According to a model fitted to full electron-phonon transport (PBEsol, on bands fitted to HSE06's), SmBi3O6 in R3 has an n-type PF_max (averaged over directions, model fitted to full electron-phonon matrix elements) of 7.7 μW/(cm K²).

At the a model fitted to full electron-phonon transport (PBEsol, on bands fitted to HSE06's) level, orthorhombic BaCaSn in Pnma, No. 62 shows an n-type PF_max (averaged over directions, model fitted to full electron-phonon matrix elements) of 10 μW/(cm K²).